First-principles data

Q: What does DFT-PBE give for ZnFe2HfO6 (#146)?
A: The unit cell volume (hexagonal axes) is 330.4 Å³ and the number of formula units Z is 3.

Task: estimate the BEEF-vdW result for In2Te3 (indium sesquitelluride) (#44).
Answer: cell volume V (10 atoms) 389.7 Å³ and volume per atom 38.97 Å³

Q: What does DFT-PBEsol give for CaGa3Al (#107)?
A: The cell volume (10 atoms) is 202.6 Å³.

Q: What does hybrid DFT (HSE06) give for AuGaS2 (I-42d)?
A: The unit-cell volume is 339.0 Å³ and the number of formula units Z is 4.

Task: estimate the DFT (r2SCAN) result for CaMg2Pt (#62).
Answer: cell volume (16 atoms) 356.2 Å³

Task: estimate the DFT (r2SCAN) result for Ba6GaGe2 (Immm).
Answer: cell volume V (36 atoms) 1515 Å³

Task: estimate the MS-B86bl result for BaSrInAsO6 (F-43m).
Answer: volume of the unit cell 527.6 Å³, number of atoms in the cell 40 and volume per atom 13.19 Å³

Q: What does BEEF-vdW give for Ag3Cu3Ga2 (Pmmm)?
A: The unit cell volume (Z = 1) is 125.5 Å³.